Simulation summary

TiTe [F-43m, No. 216]; DFT (PBE); volume of the unit cell (Z = 4): 258.0 Å³
BaCuBi<sub>3</sub> [Pm-3m, No. 221]; r2SCAN+rVV10; volume of the unit cell (5 atoms): 155.2 Å³
Ta<sub>11</sub>Cr [Cmmm, No. 65]; r2SCAN meta-GGA; volume of the unit cell: 421.7 Å³; number of atoms in the cell: 24
YTiPt<sub>4</sub>Al<sub>2</sub> [P-6m2, No. 187]; r2SCAN meta-GGA; volume of the unit cell (Z = 1): 138.4 Å³; volume per atom: 17.30 Å³
thortveitite-type Ca2As2O7 [C2/m]; r2SCAN meta-GGA; volume of the unit cell: 316.8 Å³; number of formula units Z: 2
AgAlSi<sub>2</sub>As<sub>4</sub> [I-4, No. 82]; HSE06 hybrid DFT; volume of the unit cell: 356.5 Å³; number of atoms in the cell: 16; volume per atom: 22.28 Å³
Li2AgTaSe2S2 [Fmm2]; r2SCAN meta-GGA; volume of the unit cell (Z = 4): 761.2 Å³
BiSb [R3m, No. 160]; HSE06 hybrid DFT; volume of the unit cell (hexagonal axes): 199.2 Å³; number of atoms in the cell: 6
Mg<sub>2</sub>NBr [Pna2<sub>1</sub>, No. 33]; DFT (PBE); volume of the unit cell (16 atoms): 316.6 Å³
Ba3CrO6 [Cmc21]; HSE06 hybrid DFT; volume of the unit cell: 824.8 Å³; number of formula units Z: 4
CaCdSe2 [Pnma]; r2SCAN meta-GGA; volume of the unit cell (Z = 4): 472.0 Å³; volume per atom: 29.50 Å³
LaPdNiSb<sub>2</sub> [P4/nmm, No. 129]; DFT (PBEsol); volume of the unit cell: 207.8 Å³; number of atoms in the cell: 10; volume per atom: 20.78 Å³
Sr5CaSn2Se4S4 [Cm]; r2SCAN+rVV10; volume of the unit cell (32 atoms): 890.2 Å³
Y<sub>2</sub>Zr<sub>3</sub>O<sub>9</sub> [P1, No. 1]; r2SCAN meta-GGA; volume of the unit cell (28 atoms): 349.2 Å³
MgZr<sub>3</sub>O [Pm-3m, No. 221]; DFT-LDA; volume of the unit cell: 86.58 Å³; number of formula units Z: 1
Mn<sub>2</sub>RhS<sub>4</sub> [P4<sub>1</sub>22, No. 91]; r2SCAN meta-GGA; volume of the unit cell: 511.6 Å³; number of formula units Z: 4
SnO<sub>2</sub> [Ibam, No. 72]; rigid-ion Morse (force field); volume of the unit cell (36 atoms): 626.1 Å³
Ga24NbB7N32 [P1]; HSE06 hybrid DFT; volume of the unit cell: 672.0 Å³; number of formula units Z: 1
ordered LiTa<sub>0.5</sub>Nb<sub>0.5</sub>O<sub>3</sub> [R3, No. 146]; SCAN; volume of the unit cell (hexagonal axes): 334.7 Å³; number of atoms in the cell: 30
SrZnCu2As2 [P-3m1]; PET-OMat-S (machine-learned potential); volume of the unit cell (6 atoms): 112.2 Å³; volume per atom: 18.71 Å³
Zn2SiO4 [I-42m]; DFT (PBEsol); volume of the unit cell: 172.6 Å³; number of formula units Z: 2; volume per atom: 12.33 Å³
YMnFeSi<sub>2</sub> [I-4m2, No. 119]; PET-OMat-S (machine-learned potential); volume of the unit cell: 153.3 Å³; number of formula units Z: 2
Au4MoO4 [P2/c]; r2SCAN meta-GGA; volume of the unit cell: 268.4 Å³; number of formula units Z: 2
ScHfZrN<sub>3</sub> [Imm2, No. 44]; r2SCAN meta-GGA; volume of the unit cell (12 atoms): 139.8 Å³; volume per atom: 11.65 Å³
Sr<sub>2</sub>Sb<sub>2</sub>O<sub>2</sub>S<sub>3</sub> [P-1, No. 2]; r2SCAN meta-GGA; volume of the unit cell (Z = 2): 406.1 Å³
Y<sub>3</sub>MnAl<sub>3</sub>Ge<sub>2</sub> [P-62m, No. 189]; DFT (PBE); volume of the unit cell: 178.6 Å³; number of atoms in the cell: 9; volume per atom: 19.84 Å³
cubic Mg<sub>2</sub>Sn; DFT (PBE); volume of the unit cell: 317.8 Å³; number of formula units Z: 4
ZnBeS2 [I-42d]; r2SCAN meta-GGA; volume of the unit cell (16 atoms): 268.8 Å³
LaZn<sub>3</sub>Ga [I4mm, No. 107]; PET-OMat-S (machine-learned potential); volume of the unit cell (Z = 2): 199.5 Å³
TaNbWVS<sub>8</sub> [Pmm2, No. 25]; r2SCAN+D3(BJ); volume of the unit cell: 224.6 Å³; number of atoms in the cell: 12
TaAu [Pmma, No. 51]; r2SCAN+SOC; volume of the unit cell: 68.66 Å³; number of formula units Z: 2
β-tin Ge [I41/amd]; DFT (PBEsol); volume of the unit cell: 73.42 Å³; number of atoms in the cell: 4; volume per atom: 18.36 Å³